Compound; Symmetry; Theory; Result
Ba₂Ge₃Mn₄Pb; Amm2; GGA-PBEsol; "unit-cell volume 424.5 Å³; number of atoms in the cell 20"
CdI2-type Br₂Mg; -; PET-MAD-S 1.6+D3(BJ) (machine-learned potential); unit-cell volume (Z = 1) 78.60 Å³
LiPRuZr; F-43m; r²SCAN; unit-cell volume (16 atoms) 225.6 Å³
Sn5C3Ge2; P3m1; GGA-PBEsol; "unit-cell volume (Z = 1) 202.0 Å³; volume per atom 20.20 Å³"
B1 MgSe; -; MACE-MPA-0 (machine-learned potential); unit-cell volume (Z = 4) 166.4 Å³
HfTiO4; I41md; SevenNet-l3i5 (machine-learned potential); unit-cell volume (24 atoms) 280.8 Å³
GaGePb; R-3m; r²SCAN; "unit-cell volume (hexagonal axes) 504.4 Å³; number of formula units Z 6; volume per atom 28.02 Å³"
BaSi2B2O8; Pnma; r²SCAN; "unit-cell volume 606.8 Å³; number of atoms in the cell 52; volume per atom 11.67 Å³"
MgNi7Ti4O16; R-3m; HSE; "unit-cell volume (hexagonal axes) 868.6 Å³; number of atoms in the cell 84"
Ta5WRu4; P4/mmm; r2SCAN+SOC; "unit-cell volume (10 atoms) 159.4 Å³; volume per atom 15.94 Å³"
CuNi₂Ta₄; Cmmm; GGA-PBEsol; "unit-cell volume 203.2 Å³; number of atoms in the cell 14"
F₆HfK₂; C2/c; r²SCAN; "unit-cell volume (36 atoms) 512.6 Å³; volume per atom 14.24 Å³"
Hf₂Mg₃; R-3m; r2SCAN+SOC; "unit-cell volume (hexagonal axes) 339.4 Å³; number of formula units Z 3"
AuCl₆InTl₂; P-3m1; MACE-MPA-0 (machine-learned potential); "unit-cell volume 319.6 Å³; number of atoms in the cell 10"
TaPb2; Fddd; PET-OMat-S (machine-learned potential); unit-cell volume (Z = 16) 1187 Å³
kesterite Ag₂S₄SnZn; -; r2SCAN+rVV10; unit-cell volume (16 atoms) 361.9 Å³